Computed values

1. Rb₅FeP₂ [P6₃/mmc]: GGA-PBE a 6.041 Å, c-axis length 19.05 Å
2. NaTaN₂ [R3̄m]: r²SCAN a 3.124 Å, c-axis length 16.88 Å, crystallographic density Dx 8.097 g/cc, average nearest-neighbor distance ⟨dNN⟩ 2.205 Å, average distance between Na and its 6 nearest neighbours 2.494 Å [experiment: a = 3.139, c = 16.925 Å]
3. Mg8Cu2AlZn [P422], -1% uniaxial strain along [001]: r²SCAN a 6.657 Å, c-axis length 5.092 Å, crystallographic density Dx 3.046 g/cc, average nearest-neighbor distance ⟨dNN⟩ 2.694 Å, minimum first-shell distance around Mg 2.768 Å, maximum distance from Mg to its first-shell neighbors 3.581 Å
4. RhAgTe4 [P2/m]: r²SCAN a 5.303 Å, unit cell dimension b 4.083 Å, c-axis length 7.517 Å, crystallographic density Dx 7.360 g/cc, average nearest-neighbor distance ⟨dNN⟩ 2.680 Å, average distance between Rh and its 6 nearest neighbours 2.674 Å
5. CoIrPt₄Al₈ [C2/m]: r²SCAN a 13.86 Å, unit cell dimension b 4.198 Å, c-axis length 7.266 Å, crystallographic density Dx 9.951 g/cc, average nearest-neighbor distance ⟨dNN⟩ 2.523 Å, ∠(a, c) of the conventional cell 100.0 degrees
6. La3FeBi [R3m]: r²SCAN a 7.428 Å, c-axis length 9.211 Å, crystallographic density Dx 7.714 g/cc, average nearest-neighbor distance ⟨dNN⟩ 2.718 Å, minimum first-shell distance around Bi 3.714 Å, maximum distance from Bi to its first-shell neighbors 3.772 Å
7. ordered Mg₀.₅Zn₀.₅Ni₂ [F4̄3m], gallium substitutional on zinc, 1 of 4 replaced: r²SCAN a 6.649 Å, doped-site bond distance d_avg, averaged over the 16 nearest neighbours 2.785 Å, volumetric strain based on volume per atom 0.178 %
8. Cd₂Al₂S₄Se [P3̄m1]: r²SCAN+D3(BJ) a 3.792 Å, c-axis length 15.61 Å, crystallographic density Dx 4.151 g/cc, average nearest-neighbor distance ⟨dNN⟩ 2.377 Å
9. spinel ZnSc₂S₄: GGA-PBEsol a 10.395 Å [experiment: a = 10.483 Å (spinel)]
10. Ta6MoW4Ni [Imm2]: r²SCAN (remark: doubtful: the differences between the cells may be largely numerical noise or rounding) a 4.531 Å
11. AsFCl₂ [Cm], under 4 GPa pressure: rev-vdW-DF2 a 5.633 Å, unit cell dimension b 9.998 Å, c-axis length 3.819 Å, crystallographic density Dx 3.362 g/cc, average nearest-neighbor distance ⟨dNN⟩ 2.055 Å, minimum first-shell distance around Cl 2.271 Å
12. Au₂CuIn₄ [C2/m], under 1 GPa pressure: r²SCAN (remark: doubtful) a 12.54 Å